DFT results

Calculations on YNi3Si2 in Imma with r2SCAN meta-GGA yield an avg. imaginary dielectric constant from band-to-band transitions (800–2500 nm) of 25.9, a spectrally averaged (700–1350 nm) volume-normalised absorption of a small nanosphere in water of 9.7 μm² per μm³ and a spectrally averaged (400–700 nm) volume-normalised absorption of a small nanosphere in water of 14.0 μm² per μm³.